r²SCAN gives rhodium ditelluride (space group Pnma) a lowest principal value of ρe-ph at 300 K from the r2SCAN functional of 33.77 μΩ·cm, a maximum-to-minimum directional resistivity ratio from the r²SCAN functional of 5.64, a r2SCAN electron-phonon resistivity at 77 K in the Ziman approximation of 10.82 μΩ·cm, a phonon-limited (1/ρ)(dρ/dT) at T = 300 K from r2SCAN of 0.354 % per K, a Drude relaxation time at 300 K (r2SCAN) of 18.3 fs and a plasma energy ħω_p (r2SCAN) of 2.11 eV. r²SCAN gives lanthanum diiodide (space group I4/mmm) a lowest principal value of ρe-ph at 300 K from the r2SCAN functional of 44.82 μΩ·cm, a maximum-to-minimum directional resistivity ratio from the r²SCAN functional of 24.31, a resistivity due to phonon scattering at 77 K, calculated with Ziman's formula of 13.95 μΩ·cm, a phonon-limited (1/ρ)(dρ/dT) at T = 300 K from r2SCAN of 0.34 % per K, a Drude relaxation time at 300 K (r2SCAN) of 13.4 fs and a plasma energy ħω_p (r2SCAN) of 2.35 eV. r²SCAN predicts that platinum cobaltate (space group R-3m) has a lowest principal value of ρe-ph at 300 K from the r2SCAN functional of 2.53 μΩ·cm. r²SCAN gives RbPt4Ge3 (space group P4/mmm) a lowest principal value of ρe-ph at 300 K from the r2SCAN functional of 23.81 μΩ·cm, a maximum-to-minimum directional resistivity ratio from the r²SCAN functional of 2.45, a r2SCAN electron-phonon resistivity at 77 K in the Ziman approximation of 6.04 μΩ·cm, a phonon-limited (1/ρ)(dρ/dT) at T = 300 K from r2SCAN of 0.35 % per K, an electron mean free time in the Drude model at 300 K of 11.6 fs and a plasma energy ħω_p (r2SCAN) of 3.77 eV. r²SCAN gives Ti2InC (space group P63/mmc) a lowest principal value of ρe-ph at 300 K from the r2SCAN functional of 8.74 μΩ·cm, a maximum-to-minimum directional resistivity ratio from the r²SCAN functional of 4.82, a r2SCAN electron-phonon resistivity at 77 K in the Ziman approximation of 1.05 μΩ·cm, a phonon-limited (1/ρ)(dρ/dT) at T = 300 K from r2SCAN of 0.43 % per K, an electron mean free time in the Drude model at 300 K of 31.4 fs and a plasma energy ħω_p (r2SCAN) of 3.62 eV. r²SCAN predicts that KCu2Se2 (space group I4/mmm) has a lowest principal value of ρe-ph at 300 K from the r2SCAN functional of 33.92 μΩ·cm. r²SCAN gives LaCu2Al2 (space group I4/mmm) a lowest principal value of ρe-ph at 300 K from the r2SCAN functional of 16.43 μΩ·cm, a maximum-to-minimum directional resistivity ratio from the r²SCAN functional of 1.85, a r2SCAN electron-phonon resistivity at 77 K in the Ziman approximation of 3.23 μΩ·cm, a phonon-limited (1/ρ)(dρ/dT) at T = 300 K from r2SCAN of 0.362 % per K, a Drude relaxation time at 300 K (r2SCAN) of 9.2 fs and a plasma energy ħω_p (r2SCAN) of 5.25 eV. r²SCAN predicts that L21 Ru2TiAl has a lowest principal value of ρe-ph at 300 K from the r2SCAN functional of 23.13 μΩ·cm, a maximum-to-minimum directional resistivity ratio from the r²SCAN functional of 1, a r2SCAN electron-phonon resistivity at 77 K in the Ziman approximation of 2.65 μΩ·cm, a phonon-limited (1/ρ)(dρ/dT) at T = 300 K from r2SCAN of 0.38 % per K, an electron mean free time in the Drude model at 300 K of 8.9 fs and a plasma energy ħω_p (r2SCAN) of 4.87 eV. r²SCAN gives C14 YMg2 a lowest principal value of ρe-ph at 300 K from the r2SCAN functional of 37.42 μΩ·cm. r²SCAN predicts that Pd2CuZn (space group Fm-3m) has a lowest principal value of ρe-ph at 300 K from the r2SCAN functional of 2.70 μΩ·cm, a maximum-to-minimum directional resistivity ratio from the r²SCAN functional of 1, a resistivity due to phonon scattering at 77 K, calculated with Ziman's formula of 0.47 μΩ·cm, a phonon-limited (1/ρ)(dρ/dT) at T = 300 K from r2SCAN of 0.355 % per K, a Drude relaxation time at 300 K (r2SCAN) of 52.6 fs and a plasma energy ħω_p (r2SCAN) of 5.86 eV. r²SCAN gives YThP2 (space group I41/amd) a lowest principal value of ρe-ph at 300 K from the r2SCAN functional of 13.78 μΩ·cm, a maximum-to-minimum directional resistivity ratio from the r²SCAN functional of 1.02, a r2SCAN electron-phonon resistivity at 77 K in the Ziman approximation of 1.86 μΩ·cm, a phonon-limited (1/ρ)(dρ/dT) at T = 300 K from r2SCAN of 0.38 % per K, a Drude relaxation time at 300 K (r2SCAN) of 15.4 fs and a plasma energy ħω_p (r2SCAN) of 4.77 eV. r²SCAN gives Y2ON (space group R-3m) a lowest principal value of ρe-ph at 300 K from the r2SCAN functional of 14.21 μΩ·cm, a maximum-to-minimum directional resistivity ratio from the r²SCAN functional of 1.16, a r2SCAN electron-phonon resistivity at 77 K in the Ziman approximation of 0.94 μΩ·cm, a phonon-limited (1/ρ)(dρ/dT) at T = 300 K from r2SCAN of 0.44 % per K, a Drude relaxation time at 300 K (r2SCAN) of 9.7 fs and a plasma energy ħω_p (r2SCAN) of 5.83 eV. r²SCAN predicts that ScMgRh2 (space group Fm-3m) has a lowest principal value of ρe-ph at 300 K from the r2SCAN functional of 4.68 μΩ·cm, a maximum-to-minimum directional resistivity ratio from the r²SCAN functional of 1, a r2SCAN electron-phonon resistivity at 77 K in the Ziman approximation of 0.71 μΩ·cm, a phonon-limited (1/ρ)(dρ/dT) at T = 300 K from r2SCAN of 0.365 % per K, a Drude relaxation time at 300 K (r2SCAN) of 29.1 fs and a plasma energy ħω_p (r2SCAN) of 5.99 eV. r²SCAN predicts that SrCaRhH6 (space group F-43m) has a lowest principal value of ρe-ph at 300 K from the r2SCAN functional of 17.41 μΩ·cm, a maximum-to-minimum directional resistivity ratio from the r²SCAN functional of 1, a r2SCAN electron-phonon resistivity at 77 K in the Ziman approximation of 1.83 μΩ·cm, a phonon-limited (1/ρ)(dρ/dT) at T = 300 K from r2SCAN of 0.523 % per K, a Drude relaxation time at 300 K (r2SCAN) of 33.9 fs and a plasma energy ħω_p (r2SCAN) of 2.88 eV. r²SCAN gives La2Mg2BeSi3 (space group Amm2) a lowest principal value of ρe-ph at 300 K from the r2SCAN functional of 24.28 μΩ·cm, a maximum-to-minimum directional resistivity ratio from the r²SCAN functional of 2.58, a r2SCAN electron-phonon resistivity at 77 K in the Ziman approximation of 3.72 μΩ·cm, a phonon-limited temperature coefficient of resistivity α (300 K) of 0.394 % per K, a Drude relaxation time at 300 K (r2SCAN) of 15.0 fs and a plasma energy ħω_p (r2SCAN) of 3.10 eV. r²SCAN predicts that Pt4CdInSi (space group P4/mmm) has a lowest principal value of ρe-ph at 300 K from the r2SCAN functional of 4.02 μΩ·cm, a maximum-to-minimum directional resistivity ratio from the r²SCAN functional of 1.83, a r2SCAN electron-phonon resistivity at 77 K in the Ziman approximation of 1.07 μΩ·cm, a phonon-limited (1/ρ)(dρ/dT) at T = 300 K from r2SCAN of 0.355 % per K, a Drude relaxation time at 300 K (r2SCAN) of 20.6 fs and a plasma energy ħω_p (r2SCAN) of 6.42 eV. r²SCAN predicts that Ti2FeOs (space group Fm-3m) has a lowest principal value of ρe-ph at 300 K from the r2SCAN functional of 5.91 μΩ·cm, a maximum-to-minimum directional resistivity ratio from the r²SCAN functional of 1, a r2SCAN electron-phonon resistivity at 77 K in the Ziman approximation of 0.53 μΩ·cm, a phonon-limited (1/ρ)(dρ/dT) at T = 300 K from r2SCAN of 0.403 % per K, an electron mean free time in the Drude model at 300 K of 60.8 fs and a plasma energy ħω_p (r2SCAN) of 3.69 eV. r²SCAN gives Pd5InS (space group P4/mmm) a lowest principal value of ρe-ph at 300 K from the r2SCAN functional of 33.48 μΩ·cm, a maximum-to-minimum directional resistivity ratio from the r²SCAN functional of 1.37, a r2SCAN electron-phonon resistivity at 77 K in the Ziman approximation of 6.46 μΩ·cm, a phonon-limited (1/ρ)(dρ/dT) at T = 300 K from r2SCAN of 0.36 % per K, a Drude relaxation time at 300 K (r2SCAN) of 11.6 fs and a plasma energy ħω_p (r2SCAN) of 3.22 eV. r²SCAN gives CrB-type tantalum monoboride a lowest principal value of ρe-ph at 300 K from the r2SCAN functional of 7.88 μΩ·cm, a maximum-to-minimum directional resistivity ratio from the r²SCAN functional of 1.5, a r2SCAN electron-phonon resistivity at 77 K in the Ziman approximation of 0.90 μΩ·cm, a phonon-limited temperature coefficient of resistivity α (300 K) of 0.44 % per K, a Drude relaxation time at 300 K (r2SCAN) of 20.5 fs and a plasma energy ħω_p (r2SCAN) of 5.14 eV. r²SCAN gives hexagonal ZrP (space group P63/mmc) a lowest principal value of ρe-ph at 300 K from the r2SCAN functional of 25.45 μΩ·cm. r²SCAN predicts that BaSn5 (space group P6/mmm) has a lowest principal value of ρe-ph at 300 K from the r2SCAN functional of 40.73 μΩ·cm, a maximum-to-minimum directional resistivity ratio from the r²SCAN functional of 3.91, a resistivity due to phonon scattering at 77 K, calculated with Ziman's formula of 13.23 μΩ·cm, a phonon-limited (1/ρ)(dρ/dT) at T = 300 K from r2SCAN of 0.34 % per K, a Drude relaxation time at 300 K (r2SCAN) of 2.1 fs and a plasma energy ħω_p (r2SCAN) of 6.55 eV. r²SCAN gives Th3OsGa2Al3 (space group P-62m) a lowest principal value of ρe-ph at 300 K from the r2SCAN functional of 41.07 μΩ·cm, a maximum-to-minimum directional resistivity ratio from the r²SCAN functional of 1.78, a r2SCAN electron-phonon resistivity at 77 K in the Ziman approximation of 10.51 μΩ·cm, a phonon-limited (1/ρ)(dρ/dT) at T = 300 K from r2SCAN of 0.35 % per K, an electron mean free time in the Drude model at 300 K of 11.7 fs and a plasma energy ħω_p (r2SCAN) of 2.68 eV. r²SCAN predicts that MgPtTe (space group F-43m) has a lowest principal value of ρe-ph at 300 K from the r2SCAN functional of 42.54 μΩ·cm, a maximum-to-minimum directional resistivity ratio from the r²SCAN functional of 1, a r2SCAN electron-phonon resistivity at 77 K in the Ziman approximation of 8.22 μΩ·cm, a phonon-limited (1/ρ)(dρ/dT) at T = 300 K from r2SCAN of 0.35 % per K, a Drude relaxation time at 300 K (r2SCAN) of 18.7 fs and a plasma energy ħω_p (r2SCAN) of 2.48 eV. r²SCAN predicts that Rh2CdIn (space group Fm-3m) has a lowest principal value of ρe-ph at 300 K from the r2SCAN functional of 3.68 μΩ·cm, a maximum-to-minimum directional resistivity ratio from the r²SCAN functional of 1, a r2SCAN electron-phonon resistivity at 77 K in the Ziman approximation of 0.66 μΩ·cm, a phonon-limited (1/ρ)(dρ/dT) at T = 300 K from r2SCAN of 0.353 % per K, an electron mean free time in the Drude model at 300 K of 47.3 fs and a plasma energy ħω_p (r2SCAN) of 5.30 eV.